DFT results

When LaNiZnGa2 in Imm2 is calculated with r2SCAN meta-GGA, the energy above the convex hull is 47 meV atom⁻¹, the E$_{coh}$ is 3.69 eV atom⁻¹, the density of states at the Fermi level is 0.55 per eV per atom, the γ$_{band}$ is 6.50 mJ/(mol K²) and the density is 7.19 g/cm3.
When TiCo6Al5 in Cmmm is calculated with PBEsol+DMFT, the linear specific heat coefficient γ is 27.56 mJ/(mol K²).
We ran r2SCAN meta-GGA on cubic V$_6$FePt in No. 200 and found that its energy above the convex hull is 15 meV atom⁻¹, its E$_{coh}$ is 5.09 eV atom⁻¹, its density of states at the Fermi level is 0.65 per eV per atom, its γ$_{band}$ is 12.24 mJ/(mol K²), its density is 8.78 g/cm3 and its spin-orbit-corrected formation energy per atom is -0.303 eV atom⁻¹.
When the (100) tetragonal MoIr$_8$ surface in No. 139 (film thickness 4.1 Å) is calculated with PBEsol+DMFT, the linear specific heat coefficient γ is 17.352 mJ/(mol K²).